Formula & Space group & Functional & Remark & Highest zone-center phonon frequency [cm-1] \\
\hline
Ta₃W₂ & C2/m & PET-OMat-S (machine-learned potential) & without LO-TO splitting & 186 \\
LaTeF & P4/nmm & PBEsol & without LO-TO splitting & 262 \\